Simulation summary

formula & symmetry & theory & result \\
\hline
Ba2BiTaO6 & Fm-3m & r²SCAN & volume of the conventional unit cell 639.6 Å³; number of atoms in the cell 40; volume per atom 15.99 Å³ \\
Mg$_{14}$CrSb & P$\bar{6}$m2 & r²SCAN & volume of the unit cell 352.6 Å³; number of atoms in the cell 16 \\
WMo$_{3}$Se$_{6}$Te$_{2}$ & Pm & SevenNet-l3i5+D3(BJ) (machine-learned potential) & unit cell volume 253.4 Å³; number of formula units Z 1 \\
AlGe3N5 & Pna21 & r²SCAN & cell volume V 436.7 Å³; number of formula units Z 4 \\
Zr2InB & R-3m & MACE-MPA-0 (machine-learned potential) & unit cell volume (hexagonal axes, 12 atoms) 234.5 Å³ \\
MgCd2S3 & Cmc21 & r²SCAN & unit cell volume (24 atoms) 586.8 Å³ \\
Nb$_{2}$Al & I4/mmm & r²SCAN & volume of the unit cell (Z = 2) 104.6 Å³ \\
In$_{8}$Ga$_{4}$Sb$_{5}$P$_{7}$ & C2 & r²SCAN & unit cell volume (Z = 2) 1313 Å³ \\
Cd3SSeTe & Cc & r2SCAN+D4 & unit cell volume (24 atoms) 700.6 Å³; volume per atom 29.19 Å³ \\
RbBi2 & Fd-3m & PBE+D3 & cell volume 904.8 Å³; number of formula units Z 8 \\
Pb2ClF5 & I4mm & PET-MAD-S 1.6 (machine-learned potential) & unit cell volume 395.4 Å³; number of formula units Z 2 \\
CeAcSbO$_{2}$ & I4mm & r²SCAN & cell volume V (10 atoms) 228.1 Å³ \\
Ba$_{2}$In$_{2}$Se$_{5}$ & Pbca & PBEsol & unit cell volume 2164 Å³; number of atoms in the cell 72 \\
ZnB2O4 & I-4 & PBE & unit cell volume 119.6 Å³; number of formula units Z 2 \\
Sc2MgIr2Sb2 & I-42d & r²SCAN & cell volume V (Z = 4) 532.0 Å³; volume per atom 19.00 Å³ \\
AuCu3-type LaSn$_{3}$ & - & r2SCAN+rVV10 & unit cell volume (4 atoms) 108.8 Å³ \\
w-BN & P63mc & non-SCC DFTB (tight binding) & unit-cell volume (Z = 2) 25.48 Å³; volume per atom 6.370 Å³ \\
LiCa$_{2}$NS & P4/mmm & r²SCAN & cell volume (Z = 1) 88.32 Å³ \\
thortveitite-type Mg$_{2}$As$_{2}$O$_{7}$ & - & PBE+D3(BJ) & cell volume V (22 atoms) 268.7 Å³ \\
Rb2SiF6 & Fm-3m & PBEsol & unit cell volume (36 atoms) 592.7 Å³ \\
Fe$_{2}$Ag$_{3}$Ge & P6$_{3}$/mmc & r²SCAN & unit cell volume 199.9 Å³; number of formula units Z 2; volume per atom 16.66 Å³ \\
NaScSe$_{2}$ & R$\bar{3}$m & HSE06 & unit cell volume (hexagonal axes) 276.0 Å³; number of formula units Z 3 \\
InGa$_{2}$PBi$_{2}$ & P3m1 & PET-OMat-S (machine-learned potential) & conventional cell volume (Z = 1) 187.3 Å³ \\
CuGaAl & Fmmm & PBE & conventional cell volume 369.4 Å³; number of formula units Z 8 \\
RbSi & I4$_{1}$/acd & r²SCAN & cell volume 2150 Å³; number of formula units Z 32 \\
Ru$_{4}$Ir$_{5}$ & I4/mmm & r²SCAN & cell volume 249.8 Å³; number of formula units Z 2 \\
Zr$_{3}$Al$_{2}$O & P4$_{1}$32 & SevenNet-0 (machine-learned potential) & unit-cell volume (24 atoms) 403.2 Å³ \\
B2 ZrRu & Pm$\bar{3}$m & r²SCAN & unit cell volume (Z = 1) 34.68 Å³; volume per atom 17.34 Å³ \\
Sc$_{3}$GeTe$_{2}$ & P$\bar{3}$m1 & r2SCAN+SOC & unit-cell volume (6 atoms) 144.8 Å³ \\
cubic MnZrF6 & Fm-3m & HSE06 & unit cell volume 562.4 Å³; number of atoms in the cell 32; volume per atom 17.57 Å³ \\
MnFeCoGa & F-43m & PET-OMat-S (machine-learned potential) & unit-cell volume (Z = 4) 183.8 Å³ \\
Zr$_{8}$Ag & I4/mmm & r²SCAN & volume of the unit cell (Z = 2) 402.1 Å³ \\